Computed values

VRh2 [Cmcm]
functional: DFT-r2SCAN
ρ: 10.47 g/cc
formation energy ΔEcp relative to the most competing phases: 72 meV per atom
E_coh: 5.54 eV/atom
N(EF): 0.66 per eV per atom